Calculated properties

InZnYSe3 (space group Cmcm)
functional: r2SCAN+rVV10
pressure derivative of the band gap: -101 meV/GPa
computed dE_g/d ln V: 3.04 eV
computed slope of the minimum direct gap vs. ln(V/V_0): 2.75 eV
bulk modulus of elasticity: 30.1 GPa

Li2Sn(BO3)2 (space group P-3)
functional: r2SCAN+rVV10
atomic volume: 10.3 Å³ per atom

In3Pd2NiY3 (space group P-62m)
functional: DFT (r2SCAN)
mean Y Bader volume: 15.8 Å^3
mean Ni Bader volume: 17.7 Å^3
mean Pd Bader volume: 26.4 Å^3
mean In Bader volume: 24.0 Å^3

Pt6TiHf3 (space group Amm2), (001) plane strained biaxially by +0.5%
functional: DFT-PBEsol
average DOS within approximately ±0.2 eV of the Fermi level: 0.503 states/eV per atom
strain energy: 0.895 meV/atom
mean in-plane stress σ_∥ (positive = tensile): 1.806 GPa

AlPd12Hf3 (space group P4/mmm)
functional: DFT (r2SCAN)
ρλ product along the least favorable axis: 133 ×10⁻¹⁶ Ω m²

monoclinic ZrO2 (space group P21/c), native O interstitial paired with H in an interstitial position
functional: DFT (r2SCAN)
(+1/-1) thermodynamic transition level above the valence band edge: 1.29 eV
(-1/-3) thermodynamic transition level above the valence band edge: 3.80 eV

InGaCrF6 (space group C2)
functional: r2SCAN+U and HSE06
ion-clamped dielectric constant: 2.46
ionic contribution to the dielectric constant: 8.01
refractive index n: 1.57
birefringence: 0.013
normal-incidence reflectance below the band gap: 0.049
electronic polarizability α_e: 11.7 Å³ per formula unit

CsMn3O6 (space group C2)
functional: r2SCAN+U
ΔE_hull: 0.0 meV/atom
ρ: 4.19 g/cm³